Simulation summary

Crystal, Space group, System, Theory, Remark, Result
TiCeF7, P21, -, r2SCAN+U, -, calculated Eg^dir 0.90 eV
Zn3Ag2Y2, C2/m, -, r2SCAN meta-GGA, -, shear modulus 32.1 GPa; Young's modulus 84.9 GPa; negative ratio of transverse to axial strain 0.32; calculated density 7.08 g/cm^3; bulk modulus under hydrostatic loading 80.3 GPa; universal anisotropy index A^U 0.36
Sr2ZnAs2, Ibam, at 300 K, r2SCAN+rVV10, -, percentage ratio of third-order to harmonic forces under classical thermal sampling 20; percent of heat-carrying phonon scattering due to four-phonon processes 7; Wigner coherence term as a percentage of total κL 8
Pd(111) bonded to SrO-terminated cubic perovskite-type SrTiO3(001), -, -, r2SCAN+rVV10, this method failed a lab check: a work of adhesion's change between two substrates, ideal work of separation 1.03 J m⁻²; adhesion energy Wad (capped at twice the metal's surface energy) 1.03 J m⁻²; Young–Dupré contact angle 117 °
Cu2CdSn0.25Ge0.75Se4, I-42m, random substitutional alloy, HSE06 hybrid DFT, -, calculated band-gap energy 0.80 eV
GaAu5, P21/m, -, r2SCAN meta-GGA, elastically unstable, elastic constant C11 170 GPa; elastic constant C12 138 GPa; elastic constant C13 113 GPa; elastic constant C22 132 GPa; elastic constant C23 108 GPa; elastic constant C33 133 GPa
cristobalite-type boron arsenate, -, at 600 K, r2SCAN meta-GGA, -, lattice heat conductivity 16 W/mK; isotopically pure lattice thermal conductivity 16 W/mK; κL at 100 nm grain size 11 W/mK; phonon thermal diffusivity Dph 5.4 mm²/s; heat capacity at constant volume (Cv) 3.04 MJ/(m³ K); heat-capacity-weighted anharmonic linewidth (% of frequency) 1.7
Ta2Ba3S7, I4/mmm, -, r2SCAN+rVV10, -, wavelength of the reflectance dip 700 nm; R_min at the reflectivity dip 9 %
Ca3Au3In, Pnma, -, r2SCAN meta-GGA, -, bulk elastic modulus 57 GPa
sodium (Na), Im-3m, -, SCAN, -, elastic stiffness c33 8.2 GPa
monoclinic CaGe2O5, -, +1.2% biaxial strain in the (100) plane, HSE06 hybrid DFT, -, calculated minimum vertical band gap 4.346 eV
Sn4AgMg3Sr2, P-4m2, -, r2SCAN meta-GGA, -, Bader volume averaged over Sr sites 22.2 Å³; Bader volume averaged over Mg sites 8.3 Å³; Bader volume averaged over Ag sites 26.8 Å³; Bader volume averaged over Sn sites 44.3 Å³
YbNbP2O8, C2/m, -, r2SCAN meta-GGA, -, Fermi-level DOS including spin-orbit effects 0.72 per eV per atom
LaCu2(0001) covered by TaSi2(0001), -, -, r2SCAN+rVV10, -, ideal work of separation 3.80 J m⁻²; minimum interfacial distance 2.28 Å; junction contact potential 0.0734 eV
AgRb2AsCl6, Fm-3m, -, r2SCAN+rVV10, -, me* 0.36 m_e
ZnSb2S, R3m, -, HISS+SOC, -, calculated band-gap energy 1.02 eV
Zr2Ir2BiAs, Pm, -, r2SCAN meta-GGA, -, E_hull 30 meV/atom; cohesive energy (E_coh) 6.03 eV per atom; calculated density 11.36 g/cm^3; DFT+SOC formation energy -0.859 eV per atom
RhFeZr2, P4/mmm, -, r2SCAN meta-GGA, -, L* 79; a* value 3; yellowness (b*) 5; chroma C* 6
alpha-Ce(SO4)2·4H2O, -, -, r2SCAN with spin–orbit coupling, -, spin-orbit-induced spin splitting in the valence band 0.00 meV; k-linear spin-splitting coefficient of the valence band 0.00 eV Å; spin splitting of the conduction band 0.00 meV; conduction band spin splitting parameter αc 0.00 eV Å
NiLi6F8, Fm-3m, -, r2SCAN+U shifted to the HSE06 gap, -, zero-frequency electronic refractive index 1.42; high-frequency relative permittivity 2.01; n at 589 nm 1.43; Abbe value 100; optical absorption edge at 1 μm⁻¹ (direct transitions only) 6.87 eV; calculated absorption onset relative to the band gap 0.16 eV
tetragonal yttrium oxyfluoride, -, -, r2SCAN meta-GGA, -, Bader volume averaged over Y sites 12.3 Å³; Bader volume averaged over O sites 13.9 Å³; Bader volume averaged over F sites 13.8 Å³
olivine-type MgCaGeO4, -, free holes, r2SCAN with spin–orbit coupling, -, (S²σ/τ)_max at T = 600 K 17 ×10¹⁰ W/(m K² s)
Be23Ti6, Fm-3m, -, r2SCAN meta-GGA, -, magnetization 0.11 T; DOS spin polarization at EF 43 %
TiNdLiO4, P4/nmm, -, r2SCAN meta-GGA, -, effective mass of electrons in the (001) plane 0.61 m_e